compound, symmetry, case, functional, remark, result, measured
Hf₅Ba₆S₁₆, "I4/mmm, no. 139", holes in the valence band, r2SCAN + SOC, "The undoped crystal's own electrons and holes change the coefficient by 10 μV/K or more up to 10¹⁹ per cm³ at 900 K, and the second set's often at heavier doping and lower temperature too. Those values, of which some even have their sign reversed, hang on the gap, and on giving electrons and holes the same relaxation time. r2SCAN usually makes a gap too narrow. HSE06 gives these bands a gap of 1.32 eV", Seebeck coefficient at 300 K (doping 1e+18 per cm³) 625 μV/K; Seebeck coefficient at 300 K (doping 1e+19 per cm³) 429 μV/K; Seebeck coefficient at 300 K (doping 1e+20 per cm³) 247 μV/K; Seebeck coefficient at 300 K (doping 1e+21 per cm³) 74 μV/K, -
AuPt₂Sc₄, "R3̄m, no. 166", -, DFT-r2SCAN, -, absorption of a small sphere in water (400 to 700 nm) 26 μm²/μm³; absorption of a small sphere in water (700 to 1350 nm) 6.1 μm²/μm³, -
NaTbO2, I41/amd, -, DFT-r2SCAN, -, theoretical band gap 1.29 eV, -
NbAg₃S₄, "P4̄3m, no. 215", -, r2SCAN+rVV10, -, energy of formation -0.51 eV/atom, -
Y6Al2SiS14, P3, -, r2SCAN shifted to the HSE06 gap, -, refractive index at 589 nm (across c) 2.62; refractive index at 589 nm (along c) 2.60, -
PtMoTa₆, "I4/mmm, no. 139", -, DFT-r2SCAN, -, reflectance (450 nm) 55 %; reflectance (550 nm) 58 %; reflectance (633 nm) 60 %; reflectance (650 nm) 60 %, -
Rh₆Y₅La, "Immm, no. 71", -, DFT-r2SCAN, -, "electrons per atom (filled shells, Rh 4d) 8.4; band centre from the Fermi level (filled shells, Rh 4d) -2.40 eV", -
2-MnP4, P-1, at 300 K, DFT-r2SCAN, -, lattice thermal conductivity 58 W/(m K); isotopically pure lattice thermal conductivity 58 W/(m K); lattice thermal conductivity in 100 nm grains 29 W/(m K); lattice thermal diffusivity 26 mm²/s; isochoric heat capacity 2.27 MJ/(m³ K); heat capacity weighted anharmonic linewidth percent of frequency 0.17, -
Zn₂CdSe₃, "Cc, no. 9", Ag(Zn), "r2SCAN+rVV10, against HSE06's band edges", -, "defect's acceptor level, above the valence-band top 0.69 eV; defect's deepest level, from the nearer band edge 0.69 eV; peak of the defect's emission 1.22 eV; defect's classical barrier to capture 2.18 eV", -
Ru₃Ta₂La, "P4/mmm, no. 123", -, DFT-r2SCAN, -, absorption of a small sphere in water (400 to 700 nm) 9.1 μm²/μm³; absorption of a small sphere in water (700 to 1350 nm) 3.8 μm²/μm³, -
LaSnSb2, P4/mmm, -, r2SCAN+rVV10, -, field gradient Vzz (La) -4.64 ×10²¹ V/m²; field gradient's asymmetry (La) 0.00; quadrupole coupling size (La) 23.1 MHz; highest NQR line (La) 4.96 MHz; field gradient Vzz (Sn) 11.4 ×10²¹ V/m²; field gradient's asymmetry (Sn) 0.00, -
MgScGe₂, "P4/mmm, no. 123", -, DFT-r2SCAN, -, shear modulus 24.5 GPa; Young's modulus 66.4 GPa; Poisson ratio 0.36; density 4.84 g/cm³; hydrostatic bulk modulus 76.1 GPa; universal anisotropy index 1.5, -
HZO, "I4₁md, no. 109", "(211) surface plane, outermost layer O, subsurface Hf, O, O and Hf, from the bulk band edges", DFT-HSE06, -, surface ionization energy 7.78 eV, -
ZnTe5, Cmmm, -, r2SCAN+rVV10, -, states at the Fermi level 0.37 per eV per atom, -
CuAg₂AsO₄, "P1, no. 1", -, r2SCAN + SOC, "The undoped crystal's own electrons and holes change the coefficient by 10 μV/K or more up to 10¹⁸ per cm³ at 300 K, up to 10²⁰ at 600 K and up to 10²¹ at 900 K, and the second set's often at heavier doping and lower temperature too. Those values, of which some even have their sign reversed, hang on the gap, and on giving electrons and holes the same relaxation time. r2SCAN usually makes a gap too narrow. HSE06 gives these bands a gap of 1.07 eV", "undoped conductivity over relaxation time (third, 300 K) 0.0038 ×10¹⁸ per Ω m s; undoped conductivity over relaxation time (third, 600 K) 0.24 ×10¹⁸ per Ω m s; undoped conductivity over relaxation time (third, 900 K) 1.3 ×10¹⁸ per Ω m s", -
titanium dibromide, "P3̄m1, no. 164", "(101̄3) surface plane, outermost layer Br, subsurface Br, Ti and Br, from the bulk band edges", DFT-HSE06, -, surface ionization energy 5.84 eV, -
Zn0.1875Cd0.8125Se/Zn0.5Mg0.5Se0.5Te0.5 on Zn0.125Cd0.875Se(001), -, -, HSE06 + SOC, -, electron barrier from the first layer into the second 1.09 eV; hole barrier from the first layer into the second -0.220 eV; theoretical first layer's gap 1.48 eV; theoretical second layer's gap 2.35 eV, -
LaMg5Ga2, Immm, -, DFT-r2SCAN, -, bulk modulus 50 GPa, -
SrCaNiWO6, Pc, -, r2SCAN+U and HSE06, -, largest shear thickness coupling k2 0.5 %; largest clamped film e31f 0.37 C/m²; largest harvesting figure 0.85 GPa, -
RuZrTe₄, "P2₁/m, no. 11", -, DFT-r2SCAN, -, net moment 0.00 μB/atom, -
Y₄N₂Te₂S, "C2/m, no. 12", calculated at 300 K, DFT-r2SCAN, -, frequency below which heat is carried (50%) 56 cm-1; frequency below which heat is carried (90%) 151 cm-1, -
MgMn3Cl8, R-3m, -, r2SCAN+U+rVV10, -, electron mass (in the ab plane) 1.7 m_e, -
PdNa₂O₃, "C2/m, no. 12", -, DFT-r2SCAN, -, shear modulus 63.1 GPa; Young's modulus 158 GPa; Poisson ratio 0.25; density 5.04 g/cm³; hydrostatic bulk modulus 106 GPa; universal anisotropy index 0.49, "PdNa2O3 (hexagonal, α-NaFeO2 type, R-3m): density 4.92 g/cm³ (X-ray density, X-ray diffraction)"
silver chromium thiophosphate, "P2/c, no. 13", -, r2SCAN+rVV10, -, nearest neighbours (P–S) 1.97 Å; nearest neighbours (Cr–S) 2.42 Å; nearest neighbours (Ag–S) 2.69 Å, -